First-principles data

r²SCAN+rVV10 gives monoclinic C₁₂H₁₅FN₂O₄ (space group C2) a nearest-neighbour H–O distance of 0.97 Å, a nearest-neighbour H–N distance of 1.04 Å, a nearest-neighbour C–H distance of 1.08 Å, a nearest-neighbour C–O distance of 1.23 Å, a shortest C–C bond length of 1.33 Å and a nearest-neighbour C–N distance of 1.36 Å.
r²SCAN+rVV10 predicts that rhombohedral Y₃CeRb₄Te₈ (space group R3̄m) has a nearest-neighbour Y–Te distance of 3.11 Å, a nearest-neighbour Ce–Te distance of 3.19 Å and a nearest-neighbour Rb–Te distance of 3.57 Å.
DFT (r2SCAN) predicts that Cu3Ga7Se12 (space group Cm) has a nearest-neighbour Ga–Se distance of 2.31 Å and a nearest-neighbour Cu–Se distance of 2.35 Å.
DFT (r2SCAN) predicts that orthorhombic BiSn₄In₂ (space group Cmmm) has a shortest In–In bond length of 3.10 Å, a nearest-neighbour In–Sn distance of 3.21 Å, a shortest Sn–Sn bond length of 3.29 Å and a nearest-neighbour Sn–Bi distance of 3.41 Å.